Calculated properties

Formula	Space group	Case	Theory	Remark	Result
amorphous zirconium aluminum oxynitride (Zr$_{0.61}$Al$_{0.39}$O$_{0.829}$N$_{0.651}$)	-	-	r2SCAN+rVV10	a learned potential made the glass	mass density 4.77 g/cm^3
orthorhombic RuP	Pnma, orthorhombic	no spin	DFT (r2SCAN)	-	atomic volume 13 Å³/atom
Fm-3m Co2MnGe(110) on F-43m AlP(110)	-	-	r2SCAN+rVV10	-	shortest distance across the interface 2.22 Å; dipole-induced potential shift at the interface 0.364 eV
triclinic BaRh(SO$_{4}$)$_{2}$	P$\bar{1}$, triclinic	-	DFT (r2SCAN)	-	electric field gradient (EFG) V$_{zz}$ at sulfur nuclei -1.75 ×10²¹ V/m²; EFG asymmetry (S) 0.55; S NQCC (absolute value) 2.94 MHz; max. NQR freq. (S) 1.55 MHz
hexagonal GaS	-	p-type carriers	HSE06 with spin–orbit coupling	-	thermopower S with 1e+18 carriers/cm³ at 600 K 577 uV/K; thermopower S with 1e+19 carriers/cm³ at 600 K 380 uV/K; thermopower S with 1e+20 carriers/cm³ at 600 K 188 uV/K
La4Bi2N	P21/m	-	r2SCAN+rVV10	-	lanthanum 5d occupation number per atom 1.9; barycentre of the filled part of the La 5d band referenced to the Fermi energy -2.30 eV; lanthanum 4f occupation number per atom 0.2; barycentre of the filled part of the La 4f band referenced to the Fermi energy -2.19 eV; bismuth 6s occupation number per atom 1.6; barycentre of the filled part of the Bi 6s band referenced to the Fermi energy -10.92 eV
triclinic Gd$_{3}$BiO$_{7}$	P$\bar{1}$, triclinic	-	DFT (r2SCAN)	-	mean on-site interatomic force constant (IFC) for Gd 206 N/m; mean on-site interatomic force constant (IFC) for Bi 470 N/m; mean on-site interatomic force constant (IFC) for O 164 N/m
KBiP2S6	P2_1	-	DFT (r2SCAN)	-	m$_{h}$ at 17° to [001] 1.2 m0; hole effective mass m$_{h}$* at 17° from the (100) normal 2.1 m0; hole effective mass along [010] 5.3 m0